Computed values

Calculations on InAs/In0.1875Al0.5Ga0.3125As0.25Sb0.75, strained to InP (001) with HSE06 + spin-orbit coupling yield an electron barrier from the first layer into the second of 1.16 eV, a hole barrier from the first layer into the second of -0.376 eV, a calculated first layer's gap of 0.319 eV and a calculated second layer's gap of 1.10 eV. Calculations on Sr4In3Si (Pmm2) with r2SCAN yield a resistivity times mean free path along worst axis of 408 ×10⁻¹⁶ Ω m². With r2SCAN, we obtain for CaRh2As2 (P4/nmm) a mean Bader charge (Ca) of 1.43 e, a mean Bader charge (Rh) of -0.47 e and a mean Bader charge (As) of -0.24 e. With r2SCAN+rVV10, we obtain for rhombohedral Ti3VSe8 (R-3m, No. 166) a nearest neighbours (V–Se) of 2.52 Å and a nearest neighbours (Ti–Se) of 2.54 Å.